compound & symmetry & case & theory & remark & result \\
\hline
Ba$_{2}$HoGaSe$_{5}$ & Cmc2$_{1}$ & - & hybrid DFT (HSE06) & - & formation energy -1.86 eV per atom \\
Cs$_{2}$CrCl$_{4}$ & I4/mmm & - & r2SCAN+U+rVV10 & - & number of 5p electrons per cesium atom in filled states 6.0; band center ε_5p − E$_{F}$ of occupied Cs states -9.20 eV; number of 3d electrons per chromium atom in filled states 4.6; band center ε_3d − E$_{F}$ of occupied Cr states -2.91 eV; number of 3p electrons per chlorine atom in filled states 5.7; band center ε_3p − E$_{F}$ of occupied Cl states -4.42 eV \\
Ti$_{2}$AlB$_{2}$ & P4/mbm & - & DFT (r2SCAN) & - & mean ε2 over 800–2500 nm (interband only, no Drude term) 24 \\
KNaLi4Sb2 & R-3m & - & r2SCAN+rVV10 & - & D$_{calc}$ 3.08 g cm⁻³; energy relative to competing phases 29 meV per atom; cohesive energy of the solid 2.43 eV per atom \\
TiN (100)/ZnSnF$_{6}$ (11$\bar{2}$0) interface & - & - & r2SCAN+rVV10 with HSE06 band edges & this method failed a lab check: a barrier's change between two metals on one substrate & electron barrier height 0.362 eV; hole barrier height 5.96 eV \\
TiGeO$_{4}$ & P2$_{1}$/c & Ti self-interstitial & r2SCAN with HSE06 band edges & further charges may be stable & unpaired-electron count n$_{unp}$ at a net charge of +4 0.00; unpaired-electron count n$_{unp}$ at a net charge of +3 1; unpaired-electron count n$_{unp}$ at a net charge of +2 0.00 \\
ZnCdSn3O8 & Cm & +1% uniaxial strain along [010] & DFT (r2SCAN) & without LO-TO splitting & highest-frequency Γ mode without LO–TO splitting 669 1/cm \\
CsTa3O6(SeO3)2 & P-3m1 & - & optB88-vdW & - & formation energy -2.34 eV per atom \\
Fr$_{4}$CdNi$_{3}$F$_{12}$ & R$\bar{3}$m & - & r2SCAN+U & - & in-plane (ab) electron effective mass 0.98 m_e; electron effective mass along [001] 0.93 m_e \\
Ba$_{2}$YPuO$_{6}$ & C2/m & - & DFT (r2SCAN) & - & n-type DOS effective mass 31 m_e; N$_{C}$ (300 K) 4.2e+21 cm^-3; gap to the next-higher conduction band in the same spin channel 0.39 eV; effective mass (holes) 5.5 m_e; hole DOS mass m$_{dh}$ 5.8 m_e; effective density of states in the valence band at 300 K 3.5e+20 cm^-3 \\
InZnO$_{x}$ glass (In:Zn = 73:27) & - & - & r2SCAN+rVV10 & a learned potential made the glass; this method failed its lab check; its conductivities tend to be low & vibrational thermal conductivity at 100 K in the Allen–Feldman model 0.456 W m-1 K-1; vibrational thermal conductivity at 150 K in the Allen–Feldman model 0.591 W m-1 K-1; vibrational thermal conductivity at 200 K in the Allen–Feldman model 0.682 W m-1 K-1; vibrational thermal conductivity at 250 K in the Allen–Feldman model 0.744 W m-1 K-1; vibrational thermal conductivity at 400 K in the Allen–Feldman model 0.836 W m-1 K-1; vibrational thermal conductivity at 500 K in the Allen–Feldman model 0.863 W m-1 K-1 \\
IrGe2 & C2/m & neutral Ge vacancy (site 3 of 3), 36-atom cell, Ge-rich & DFT (PBEsol) & - & ΔE$_{f}$ 2.19 eV \\